DFT results

Task: estimate the r2SCAN result for RbAuZn (space group P4/nmm).
Answer: atomic volume 28.3 Å^3/atom

Task: estimate the RPBE result for the Mg$_{4}$Cu$_{3}$As$_{4}$(001) surface (space group P$\bar{4}$2m).
Answer: RPBE adsorption energy of H 0.39 eV